First-principles data

compound, space group, theory, result
monoclinic Ag2MnCr2S6, C2/m, PBEsol, conventional cell volume (22 atoms) 433.2 Å³
ZrW2O8, P-3m1, rev-vdW-DF2, conventional cell volume (Z = 1) 179.6 Å³; volume per atom 16.33 Å³